{"formula": "CaMgGa2", "sg": "P4/mmm", "xc": "r2SCAN", "ωp [eV]": 6.66, "rms electron group velocity at EF [×10⁵ m/s]": 11.5, "ρ0 × λ [×10⁻¹⁶ Ω m²]": 13.3, "minimum plasma energy ħω_p [eV]": 4.61, "highest plasma frequency ωp in any direction [eV]": 7.47, "product of resistivity and electron mean free path along the most favourable axis [×10⁻¹⁶ Ω m²]": 10.9}